Q: What does DFT-r2SCAN give for kononovite (NaMg(SO4)F)?
A: The volume is 11.4 Å³/atom.

Task: estimate the DFT-r2SCAN result for ScTi2N2 [C2/m].
Answer: elastic shear modulus 115 GPa and modulus of elasticity in tension 284 GPa

Q: What does r2SCAN+U give for Fe2HfF8 (iron hafnium fluoride) [I-42m]?
A: The Curie–Weiss temperature is -21 K.

Q: What does DFT-HSE06 give for a (110)-oriented film of Zr-Nb-Pd compound Zr4NbPd3 (thickness: approx. 7 Å)?
A: The vacuum work function is 3.97 eV.

Q: What does HSE06 + spin-orbit coupling give for free holes in Ti-Fe-Rh-Al compound TiFeRhAl [F-43m]?
A: The Seebeck coefficient (1e+18 cm⁻³ doping, 600 K) is 604 μV/K, the Seebeck coefficient (1e+19 cm⁻³ doping, 600 K) is 407 μV/K, the Seebeck coefficient (1e+20 cm⁻³ doping, 600 K) is 218 μV/K and the Seebeck coefficient (1e+21 cm⁻³ doping, 600 K) is 77 μV/K.

Q: What does DFT-r2SCAN give for HfTa4VC4 [R-3m]?
A: The a is 3.131 Å and the c lattice constant is 44.42 Å.

Task: estimate the DFT-r2SCAN result for SrCa2Ti2O7 (strontium calcium titanium oxide) [I4/mmm].
Answer: absolute value of eQV_zz/h at the calcium nucleus 3.80 MHz, position of the highest-frequency peak in the calcium NQR spectrum 0.813 MHz, zz component of the Ti electric-field-gradient tensor in its principal axis system -0.29 ×10²¹ V/m², EFG asymmetry parameter η at the Ti site 0.00, absolute value of eQV_zz/h at the titanium nucleus 1.76 MHz and position of the highest-frequency peak in the titanium NQR spectrum 0.376 MHz

Task: estimate the DFT-r2SCAN result for the Hf-Pt-Sn compound Hf6PtSn2 [P-62m].
Answer: volume 21.3 Å³/atom